Computed values

Q: What does r²SCAN give for the (10-11) surface of Ni12Al11Si (P-3m1) (no spin)?
A: The surface energy is 1.70 J/m2.

Task: estimate the r²SCAN result for NpO2Cl2 (Pnma).
Answer: energy of formation -2.40 eV/atom

Q: What does r²SCAN give for LaYS<sub>2</sub>F<sub>2</sub> (P4mm, #99) (remark: signs depend on the cell's orientation)?
A: The piezoelectric stress coefficient (e15) is 0.14 C/m², the piezoelectric stress coefficient (e31) is 0.22 C/m² and the piezoelectric stress coefficient (e33) is 0.01 C/m².

Task: estimate the r²SCAN with HSE06 band edges result for a Sr<sub>i</sub> center in ordered Sr<sub>0.5</sub>Ca<sub>0.5</sub>F<sub>2</sub> (R-3m, #166) (remark: further charges may be stable).
Answer: unpaired electrons (charge +2) 0.00, unpaired electrons (charge +1) 1 and unpaired electrons (charge 0) 0.00

Task: estimate the optB88-vdW result for Cs<sub>3</sub>Cu<sub>2</sub>I<sub>5</sub> (Pnma, #62).
Answer: energy of formation -1.08 eV/atom

Task: estimate the HSE result for ordered Ba<sub>0.75</sub>Sr<sub>0.25</sub>Te<sub>0.5</sub>Se<sub>0.5</sub> (Pm, #6).
Answer: calculated least direct gap 2.39 eV and calculated band gap with spin-orbit coupling 2.13 eV

Q: What does r²SCAN+rVV10 with HSE06 band edges give for a Co<sub>Zn</sub> center in wurtzite ZnTe (P6<sub>3</sub>mc, #186)?
A: The emission width at 300 K (hole capture at charge -1) is 0.21 eV.

Q: What does r²SCAN+D4 give for LiB (R-3m, #166)?
A: The barrier to sliding is 1.28 meV/Å² and the barrier to sliding, at the harder gap if there are two is 1.28 meV/Å².

Task: estimate the r²SCAN result for CuPtWO<sub>6</sub> (Pc, #7) (at a temperature of 300 K).
Answer: frequency below which heat is carried in 100 nm grains (50%) 84 cm-1 and frequency below which heat is carried in 100 nm grains (90%) 194 cm-1

Q: What does r²SCAN+rVV10 give for K<sub>3</sub>Sc<sub>2</sub>PaTe<sub>6</sub> (C2/m, #12)?
A: The nearest neighbours (Sc–Te) is 2.98 Å, the nearest neighbours (Pa–Te) is 3.10 Å and the nearest neighbours (K–Te) is 3.40 Å.

Q: What does r²SCAN give for Pd<sub>6</sub>In<sub>2</sub>B (Fm-3m, #225)?
A: The absorption of a small sphere in water (400 to 700 nm) is 22 μm²/μm³ and the absorption of a small sphere in water (700 to 1350 nm) is 3.5 μm²/μm³.

Task: estimate the r²SCAN+U result for BaLa<sub>2</sub>Mn<sub>3</sub>O<sub>9</sub> (P-3c1, #165).
Answer: energy of formation -2.86 eV/atom

Q: What does r²SCANh give for Li<sub>2</sub>Ni<sub>5</sub>MnO<sub>8</sub> (P4<sub>1</sub>22, #91)?
A: The volume is 8.8 Å³/atom.

Task: estimate the r²SCAN0 result for Sr<sub>2</sub>HfO<sub>4</sub> (P4<sub>2</sub>/ncm, #138).
Answer: volume 15.1 Å³/atom

Q: What does r²SCAN+rVV10 give for Sr<sub>6</sub>SeS<sub>5</sub> (C2/m, #12)?
A: The isochoric specific heat at 298 K is 0.371 J/(g K).

Q: What does HSE give for Cu<sub>3</sub>In<sub>3</sub>O<sub>8</sub> (P2<sub>1</sub>/c, #14)?
A: The calculated least direct gap is 2.04 eV.

Q: What does r²SCAN give for Au<sub>3</sub>GeP<sub>7</sub> (P2<sub>1</sub>/m, #11)?
A: The shear modulus is 48.2 GPa, the Young's modulus is 124 GPa, the Poisson ratio is 0.29, the density is 7.14 g/cm³, the hydrostatic bulk modulus is 96.8 GPa and the universal anisotropy index is 0.88.

Q: What does r²SCAN shifted to the HSE06 gap give for CoGaIO<sub>6</sub> (P-31c, #163)?
A: The refractive index at 589 nm (across c) is 2.05 and the refractive index at 589 nm (along c) is 2.00.

Q: What does r²SCAN give for Mn<sub>3</sub>Ni (P6<sub>3</sub>/mmc, #194)?
A: The bulk modulus is 114 GPa.

Q: What does HSE give for ordered Ba<sub>0.5</sub>Sr<sub>0.5</sub>Te (R-3m, #166)?
A: The calculated band gap is 2.37 eV.

Q: What does r²SCAN give for Li<sub>2</sub>Mg<sub>3</sub>SnB<sub>4</sub> (P-3m1, #164)?
A: The density is 2.95 g/cm³, the energy above competing phases is 117 meV/atom, the cohesive energy is 3.78 eV/atom and the states at Fermi level is 0.21 per eV per atom.

Q: What does r²SCAN give for LuNpO<sub>4</sub> (P4/mmm, #123)?
A: The calculated band gap is 0.38 eV.

Task: estimate the r²SCAN result for SmZnPO (R-3m) (at 600 K).
Answer: cubic forces at classical thermal displacements percent of harmonic 26, four phonon percent of heat carrying phonons scattering 12 and tunnelling percent of conductivity 5

Q: What does optB88-vdW give for the (100) NbRu<sub>3</sub> surface (I4/mmm, #139) (3.8 Å thick) (remark: doubtful: it includes the strain energy of another functional's geometry)?
A: The surface energy is 2.85 J/m2.

Task: estimate the HSE result for interstitial S in HP2-SiS2 (P21/c).
Answer: transition level above valence band (+1/0) 0.52 eV, transition level below conduction band (+1/0) 3.34 eV, transition level above valence band (0/-2) 3.48 eV and transition level below conduction band (0/-2) 0.38 eV

Q: What does HSE give for a vacancy of O next to a vacancy of Si in alpha-quartz SiO2 (P3221) (remark: v_O–v_Si(-4) may not be converged; shallow levels aren't counted)?
A: The lowest stable charge is -4 e.

Task: estimate the SCAN+rVV10 result for the (010) surface of TiIr2 (Cmmm) (17.7 Å film).
Answer: work function 5.31 eV

Q: What does r²SCAN+rVV10 with HSE06 band edges give for Fd-3m LaRu<sub>2</sub>(111)/P-4m2 HgCdTe<sub>2</sub>(001) [zincblende (100)] (remark: this method failed a lab check: a barrier's change between two metals on one substrate)?
A: The electron barrier is -0.42 eV and the hole barrier is 0.85 eV.

Q: What does GGA-PBEsol give for Tl3O4 (Fd-3m)?
A: The shear modulus is 26 GPa and the Young's modulus is 73 GPa.

Task: estimate the PBEsol+DMFT result for FeV<sub>2</sub>S<sub>6</sub> (C2/m, #12).
Answer: largest lasting moment of a d shell in the paramagnet 0.278 μB, largest instantaneous moment of a d shell 1.766 μB and mass enhancement of the quasiparticles 1.222

Q: What does r²SCAN give for La<sub>5</sub>Sn<sub>4</sub> (C2/m, #12)?
A: The net spin moment (with spin-orbit coupling) is 0.28 μB per formula unit.

Q: What does r²SCAN+rVV10 give for Sn<sub>5</sub>S<sub>6</sub> (C2/m, #12)?
A: The plasma frequency along a is 3.13 eV, the plasma frequency along b is 2.47 eV, the plasma frequency along c is 3.22 eV and the highest plasma frequency of any direction is 3.27 eV.